Calculated properties

We ran r2SCAN on Ba5SiO4Cl6 [No. 15] and found that its electrons per atom (filled shells, Cl 3p) is 5.8 and its band centre from the valence band top (filled shells, Cl 3p) is -1.70 eV.
We ran r2SCAN+rVV10 on Tl2Ca2US6 [No. 12] and found that its electrons per atom (filled shells, Tl 6s) is 1.9, its band centre from the valence band top (filled shells, Tl 6s) is -3.57 eV, its electrons per atom (filled shells, Tl 6p) is 0.9, its electrons per atom (filled shells, U 6d) is 2.9, its electrons per atom (filled shells, U 5f) is 2.8 and its band centre from the valence band top (filled shells, U 5f) is -1.04 eV.
When C7H12Cl3CuNO [No. 2] is calculated with r2SCAN+rVV10, the electrons per atom (filled shells, N 2p) is 3.4, the band centre from the valence band top (filled shells, N 2p) is -6.77 eV, the electrons per atom (filled shells, H 1s) is 0.6, the band centre from the valence band top (filled shells, H 1s) is -5.55 eV, the electrons per atom (filled shells, Cu 3d) is 9.3 and the band centre from the valence band top (filled shells, Cu 3d) is -1.86 eV.
When Pd7InAs2Te2 [No. 139] is calculated with r2SCAN, the electrons per atom (filled shells, Te 5p) is 4.1 and the band centre from the Fermi level (filled shells, Te 5p) is -3.35 eV.
When CeAcSbO2 [No. 107] is calculated with r2SCAN, the electrons per atom (filled shells, Ce 5d) is 1.5, the band centre from the Fermi level (filled shells, Ce 5d) is -4.08 eV, the electrons per atom (filled shells, Ce 4f) is 1.1, the band centre from the Fermi level (filled shells, Ce 4f) is -1.12 eV, the electrons per atom (filled shells, Ac 6d) is 1.4 and the band centre from the Fermi level (filled shells, Ac 6d) is -3.90 eV.
When Rb3IrF6 [C2/m] is calculated with r2SCAN, the electrons per atom (filled shells, Rb 4p) is 6.0, the band centre from the valence band top (filled shells, Rb 4p) is -10.56 eV, the electrons per atom (filled shells, Ir 5d) is 7.0, the band centre from the valence band top (filled shells, Ir 5d) is -1.75 eV, the electrons per atom (filled shells, F 2p) is 5.7 and the band centre from the valence band top (filled shells, F 2p) is -4.83 eV.
When U(BH4)4 [No. 63] is calculated with r2SCAN+rVV10, the electrons per atom (filled shells, U 6d) is 2.2, the band centre from the valence band top (filled shells, U 6d) is -5.15 eV, the electrons per atom (filled shells, U 5f) is 2.9, the band centre from the valence band top (filled shells, U 5f) is -0.85 eV, the electrons per atom (filled shells, B 2p) is 2.5 and the band centre from the valence band top (filled shells, B 2p) is -3.35 eV.
When La3YCu2 [No. 26] is calculated with r2SCAN, the electrons per atom (filled shells, La 5d) is 2.5, the band centre from the Fermi level (filled shells, La 5d) is -1.42 eV, the electrons per atom (filled shells, La 4f) is 0.1, the band centre from the Fermi level (filled shells, La 4f) is -1.18 eV, the electrons per atom (filled shells, Y 4d) is 1.9 and the band centre from the Fermi level (filled shells, Y 4d) is -1.27 eV.
When TmBi2O4Cl [P4/mmm] is calculated with r2SCAN, the electrons per atom (filled shells, O 2p) is 5.0, the band centre from the valence band top (filled shells, O 2p) is -2.38 eV, the electrons per atom (filled shells, Cl 3p) is 5.6 and the band centre from the valence band top (filled shells, Cl 3p) is -2.08 eV.
We ran r2SCAN+rVV10 on C17H13F3O2S [No. 2] and found that its electrons per atom (filled shells, C 2p) is 2.7, its band centre from the valence band top (filled shells, C 2p) is -4.95 eV, its electrons per atom (filled shells, H 1s) is 0.7, its band centre from the valence band top (filled shells, H 1s) is -5.78 eV, its electrons per atom (filled shells, O 2p) is 4.7 and its band centre from the valence band top (filled shells, O 2p) is -4.49 eV.
When Sc5Rh4Si10 [No. 127] is calculated with r2SCAN, the electrons per atom (filled shells, Sc 3d) is 1.9, the band centre from the Fermi level (filled shells, Sc 3d) is -2.31 eV, the electrons per atom (filled shells, Rh 4d) is 8.4, the band centre from the Fermi level (filled shells, Rh 4d) is -3.72 eV, the electrons per atom (filled shells, Si 3p) is 2.9 and the band centre from the Fermi level (filled shells, Si 3p) is -3.69 eV.
We ran r2SCAN+rVV10 on LiScIn2Cl6 [No. 225] and found that its electrons per atom (filled shells, Sc 3d) is 1.5, its electrons per atom (filled shells, In 5s) is 2.0, its band centre from the valence band top (filled shells, In 5s) is -1.65 eV, its electrons per atom (filled shells, In 5p) is 0.6, its electrons per atom (filled shells, Cl 3p) is 5.5 and its band centre from the valence band top (filled shells, Cl 3p) is -2.26 eV.